CoTi (space group Pm-3m) by LDA (remark: doubtful) → cell volume V (2 atoms) 24.44 Å³
Cl4K3Na (space group Cmmm) by MACE-MPA-0 (machine-learned potential) → unit cell volume 485.8 Å³, number of formula units Z 2
Cu3ZnAl2 (space group Imma) by PBEsol → conventional cell volume (24 atoms) 305.3 Å³
Ca3Fe4MgSn12 (space group P42/mmc) by r²SCAN → conventional cell volume (40 atoms) 919.6 Å³, volume per atom 22.99 Å³
CsH6KMn (space group F-43m) by PET-OMat-S+D3(BJ) (machine-learned potential) → unit-cell volume 628.5 Å³, number of atoms in the cell 36
rock-salt ClNa by r²SCAN → volume of the unit cell (Z = 4) 175.0 Å³
AlGa3O6 (space group Cm) by MACE-MPA-0 (machine-learned potential) → conventional cell volume 213.2 Å³, number of formula units Z 2
SbF3 (space group R-3) by r2SCAN+D4 → unit cell volume (hexagonal axes) 406.6 Å³, number of atoms in the cell 24
AsBrCaCd (space group P-6m2) by PBE → cell volume 128.2 Å³, number of formula units Z 1, volume per atom 32.04 Å³
As2Cd2Ra (space group P-3m1) by r2SCAN+rVV10 → conventional cell volume 141.7 Å³, number of atoms in the cell 5
As2Ga7P5 (space group I-4m2) by MACE-MPA-0+D3(BJ) (machine-learned potential) → cell volume V (28 atoms) 586.8 Å³, volume per atom 20.96 Å³
KLaO6Zr2 (space group Amm2) by PBE → unit-cell volume (Z = 2) 290.2 Å³
K2N4Zn (space group P2/m) by r2SCAN+rVV10 → unit cell volume (28 atoms) 550.2 Å³
BBe2LiO4 (space group I-42m) by HSE06 → unit-cell volume 110.4 Å³, number of atoms in the cell 16, volume per atom 6.900 Å³
Ga2N4SrZn2 (space group P4/m) by r²SCAN → unit cell volume (18 atoms) 225.0 Å³
Cd6SeTe5 (space group P2/m) by r²SCAN → cell volume (Z = 1) 332.0 Å³